First-principles data

When InLiO6Si2 clinopyroxene is calculated with r2SCAN with spin–orbit coupling, the valence-band spin splitting Δv is 0.00 meV, the linear-in-k valence-band spin-splitting parameter is 0.00 eV Å, the CB spin splitting is 0.00 meV and the k-linear conduction-band spin-splitting coefficient is 0.00 eV Å. We ran r2SCAN with spin–orbit coupling on BiLi3S3 in R-3, #148 and found that its valence-band spin splitting Δv is 0.00 meV, its linear-in-k valence-band spin-splitting parameter is 0.00 eV Å, its CB spin splitting is 0.00 meV and its k-linear conduction-band spin-splitting coefficient is 0.00 eV Å. When TlAg2YBr6 in R3 is calculated with r2SCAN with spin–orbit coupling, the valence-band spin splitting Δv is 10 meV, the linear-in-k valence-band spin-splitting parameter is 0.09 eV Å and the CB spin splitting is 0.00 meV. When K2Be(SO4)2·2H2O in P21/c, #14 is calculated with r2SCAN with spin–orbit coupling, the valence-band spin splitting Δv is 0.00 meV, the linear-in-k valence-band spin-splitting parameter is 0.00 eV Å, the CB spin splitting is 0.00 meV and the k-linear conduction-band spin-splitting coefficient is 0.00 eV Å. When CuSe2Y in P21/c, #14 is calculated with r2SCAN with spin–orbit coupling, the valence-band spin splitting Δv is 0.00 meV, the linear-in-k valence-band spin-splitting parameter is 0.00 eV Å, the CB spin splitting is 0.00 meV and the k-linear conduction-band spin-splitting coefficient is 0.00 eV Å. When C15H17N3O4 in P-1, #2 is calculated with r2SCAN with spin–orbit coupling, the valence-band spin splitting Δv is 0.00 meV, the linear-in-k valence-band spin-splitting parameter is 0.00 eV Å, the CB spin splitting is 0.00 meV and the k-linear conduction-band spin-splitting coefficient is 0.00 eV Å. We ran r2SCAN with spin–orbit coupling on AuAlO2 in R-3m and found that its valence-band spin splitting Δv is 0.00 meV, its linear-in-k valence-band spin-splitting parameter is 0.00 eV Å, its CB spin splitting is 0.00 meV and its k-linear conduction-band spin-splitting coefficient is 0.00 eV Å. When LiTa2SbO8 in Cmmm is calculated with r2SCAN with spin–orbit coupling, the valence-band spin splitting Δv is 0.00 meV, the linear-in-k valence-band spin-splitting parameter is 0.00 eV Å, the CB spin splitting is 0.00 meV and the k-linear conduction-band spin-splitting coefficient is 0.00 eV Å. We ran r2SCAN with spin–orbit coupling on Cs2F6LaLi in Fm-3m, #225 and found that its valence-band spin splitting Δv is 0.00 meV, its linear-in-k valence-band spin-splitting parameter is 0.00 eV Å, its CB spin splitting is 0.00 meV and its k-linear conduction-band spin-splitting coefficient is 0.00 eV Å. When AgCdF6Y in P42nm, #102 is calculated with r2SCAN with spin–orbit coupling, the valence-band spin splitting Δv is 5 meV and the CB spin splitting is 0.00 meV. We ran r2SCAN with spin–orbit coupling on Li2NiO3 in C2/m and found that its valence-band spin splitting Δv is 0.00 meV, its linear-in-k valence-band spin-splitting parameter is 0.00 eV Å, its CB spin splitting is 0.00 meV and its k-linear conduction-band spin-splitting coefficient is 0.00 eV Å. When AsBaCu in P213, #198 is calculated with r2SCAN with spin–orbit coupling, the valence-band spin splitting Δv is 0.00 meV and the CB spin splitting is 17 meV. When Cs2HgSiTe4 in I-42m, #121 is calculated with r2SCAN with spin–orbit coupling, the valence-band spin splitting Δv is 0.00 meV, the CB spin splitting is 0.00 meV and the k-linear conduction-band spin-splitting coefficient is 0.10 eV Å. We ran r2SCAN with spin–orbit coupling on Ag2Br6CaCs2 in C2/m, #12 and found that its valence-band spin splitting Δv is 0.00 meV, its linear-in-k valence-band spin-splitting parameter is 0.00 eV Å, its CB spin splitting is 0.00 meV and its k-linear conduction-band spin-splitting coefficient is 0.00 eV Å. We ran r2SCAN with spin–orbit coupling on BiBr6CsTl2 in R3, #146 and found that its valence-band spin splitting Δv is 61 meV, its linear-in-k valence-band spin-splitting parameter is 0.31 eV Å and its CB spin splitting is 200 meV. When C15H12AuNO2 in P-1, #2 is calculated with r2SCAN with spin–orbit coupling, the valence-band spin splitting Δv is 0.00 meV, the linear-in-k valence-band spin-splitting parameter is 0.00 eV Å, the CB spin splitting is 0.00 meV and the k-linear conduction-band spin-splitting coefficient is 0.00 eV Å. When C4F12N2O8S4Zn in P21/c, #14 is calculated with r2SCAN with spin–orbit coupling, the valence-band spin splitting Δv is 0.00 meV, the linear-in-k valence-band spin-splitting parameter is 0.00 eV Å, the CB spin splitting is 0.00 meV and the k-linear conduction-band spin-splitting coefficient is 0.00 eV Å. When B2NaO6RaY in R-3, #148 is calculated with r2SCAN with spin–orbit coupling, the valence-band spin splitting Δv is 0.00 meV, the linear-in-k valence-band spin-splitting parameter is 0.00 eV Å, the CB spin splitting is 0.00 meV and the k-linear conduction-band spin-splitting coefficient is 0.00 eV Å. When Au3Bi4La3 in I-43d, #220 is calculated with r2SCAN with spin–orbit coupling, the valence-band spin splitting Δv is 23 meV and the CB spin splitting is 0.00 meV. When F12MgSb2 in C2, #5 is calculated with r2SCAN with spin–orbit coupling, the valence-band spin splitting Δv is 1 meV and the CB spin splitting is 0.00 meV. When F6SrTi in R-3m, #166 is calculated with r2SCAN with spin–orbit coupling, the valence-band spin splitting Δv is 0.00 meV, the linear-in-k valence-band spin-splitting parameter is 0.00 eV Å, the CB spin splitting is 0.00 meV and the k-linear conduction-band spin-splitting coefficient is 0.00 eV Å. We ran r2SCAN with spin–orbit coupling on O7Rb3ScSi2 in P63/mmc, #194 and found that its valence-band spin splitting Δv is 0.00 meV, its linear-in-k valence-band spin-splitting parameter is 0.00 eV Å, its CB spin splitting is 0.00 meV and its k-linear conduction-band spin-splitting coefficient is 0.00 eV Å. We ran r2SCAN with spin–orbit coupling on FeH7Na3 in P42/mnm, #136 and found that its valence-band spin splitting Δv is 0.00 meV, its linear-in-k valence-band spin-splitting parameter is 0.00 eV Å, its CB spin splitting is 0.00 meV and its k-linear conduction-band spin-splitting coefficient is 0.00 eV Å. We ran r2SCAN with spin–orbit coupling on C5H7I3N2 in P-1 and found that its valence-band spin splitting Δv is 0.00 meV, its linear-in-k valence-band spin-splitting parameter is 0.00 eV Å, its CB spin splitting is 0.00 meV and its k-linear conduction-band spin-splitting coefficient is 0.00 eV Å. When GaPO2S2 in C2 is calculated with r2SCAN with spin–orbit coupling, the valence-band spin splitting Δv is 0.00 meV and the CB spin splitting is 0.00 meV. When C15H21BrO in P21, #4 is calculated with r2SCAN with spin–orbit coupling, the valence-band spin splitting Δv is 0.00 meV and the CB spin splitting is 0.00 meV. We ran r2SCAN with spin–orbit coupling on AgBF4 in Pnma, #62 and found that its valence-band spin splitting Δv is 0.00 meV, its linear-in-k valence-band spin-splitting parameter is 0.00 eV Å, its CB spin splitting is 0.00 meV and its k-linear conduction-band spin-splitting coefficient is 0.00 eV Å. When LiBrO3 in P21 is calculated with r2SCAN with spin–orbit coupling, the valence-band spin splitting Δv is 5 meV and the CB spin splitting is 18 meV. When C4H7N3O5S in Cc, #9 is calculated with r2SCAN with spin–orbit coupling, the valence-band spin splitting Δv is 0.00 meV and the CB spin splitting is 0.00 meV. We ran r2SCAN with spin–orbit coupling on O8PaScTi2 in I-4, #82 and found that its valence-band spin splitting Δv is 200 meV and its CB spin splitting is 170 meV.